[DFT-PBEsol] Li5GaO4 [P2/m]: conventional cell volume (Z = 1) = 82.15 Å³
[DFT-r2SCAN] PdO2 [Pa-3]: conventional cell volume = 117.0 Å³, number of formula units Z = 4
[DFT-r2SCAN] CaLaGaGe [Amm2]: conventional cell volume (8 atoms) = 211.9 Å³
[r2SCAN+rVV10] cuprostibite (Cu2Sb): conventional cell volume (Z = 2) = 95.40 Å³